Calculations on Mg2Si5N8 in Cc with evGW0 yield a theoretical bandgap energy of 5.62 eV. Calculations on the point defect V(Te) in CaSrTeSe in R3m (at the chemical potential limit most favorable to the defect) with r2SCAN+rVV10 with HSE06 band edges (remark: further charges may be stable) yield a defect formation energy ΔHD,q (q = +2, EF = EV) of -2.58 eV, a defect formation energy ΔHD,q (q = +1, EF = EV) of -1.45 eV and a defect formation energy ΔHD,q (q = 0, EF = EV) of 0.63 eV.